First-principles data

compound  symmetry  case  theory  remark  result
half-Heusler ThPtSn(110)  -  terminated by ThPtSn over ThPtSn, from the bulk band edges  r2SCAN  -  surface EA 3.08 eV
Cs₂NaMnH₆(112̄0)  P3̄m1  9.3 Å thick layer  HSE06  -  surface EA 1.54 eV
Sm₃InS₆(100)  Pnnm  terminated by a half layer of S over S, from the bulk band edges  HSE06  4f levels left out  surface EA 4.63 eV
Pb₂SeTe  -  nanosheet, keeping the Sn₂SeTe lattice  sX-LDA  doubtful  EA 3.65 eV
Tl₂Hg₃S₄(001)  C2/c  terminated by Tl over S, from the bulk band edges  r²SCAN+rVV10  -  surface EA 3.48 eV
MgSn(BO₃)₂(011̄2)  R3̄  terminated by a half layer of B₂O₂ over 2 O, from the bulk band edges  HSE06  -  surface EA 3.63 eV
LaOAt  P4/nmm  nanosheet, number of layers: 2  rev-vdW-DF2  -  surface EA 3.13 eV
chalcopyrite GaAlAs₂(101)  -  terminated by a half layer of As over Ga, As and Al, from the bulk band edges  HSE06  -  surface EA 3.25 eV
phase II cesium nitrate(101̄0)  -  terminated by O over O, O and 2 N, from the bulk band edges  HSE06  -  surface EA 1.87 eV
SrZnNiF₆(101̄0)  P3̄1c  terminated by Zn (out of ZnNi) over a half layer of F, a half layer of F, Ni (out of ZnNi) and Sr₂F₄, from the bulk band edges  HSE06  -  surface EA 1.66 eV
Hg₂Cd₂ZnTe₅(001)  I4̄m2  terminated by a half layer of Hg over Te and Cd, from the bulk band edges  HSE06  -  surface EA 4.35 eV